At the r2SCAN+U level, NaV2O4 (Pnma) shows a conventional cell volume (28 atoms) of 283.6 Å³.
At the r2SCAN+rVV10 level, CsTa(PO4)2 (P-3) shows a conventional cell volume of 193.4 Å³ and a number of atoms in the cell of 12.
According to DFT-PBEsol, BaCe2O4 (Cmcm) has a conventional cell volume (Z = 4) of 468.3 Å³.
According to PET-MAD-S 1.6 (machine-learned potential), GaAl2AsSb2 (Imm2) has a conventional cell volume of 325.1 Å³ and a number of formula units Z of 2.
According to r2SCAN+rVV10, La3Ga4Ge4 (Immm) has a conventional cell volume of 490.8 Å³, a number of atoms in the cell of 22 and a volume per atom of 22.31 Å³.
At the DFT-PBEsol level, In3GaP4 (P-4m2) shows a conventional cell volume (8 atoms) of 192.0 Å³.
According to DFT-PBE, TiVC2 (P4/mmm) has a conventional cell volume of 38.26 Å³ and a number of atoms in the cell of 4.
According to HSE06+D3, As4S3 (Pnma) has a conventional cell volume of 680.7 Å³ and a number of formula units Z of 4.
According to rigid-ion Morse (force field), Sn2GeSiO8 (Cmm2) has a conventional cell volume (24 atoms) of 248.4 Å³.
At the r2SCAN+rVV10 level, CaLa2Bi9 (P4/mmm) shows a conventional cell volume (12 atoms) of 367.2 Å³.
According to DFT (r2SCAN), Ag2Bi2ZrO4Se2 (I4/mmm) has a conventional cell volume (Z = 2) of 365.9 Å³ and a volume per atom of 16.63 Å³.
At the DFT-PBEsol level, B2 ScAl (Pm-3m) shows a conventional cell volume (2 atoms) of 37.41 Å³.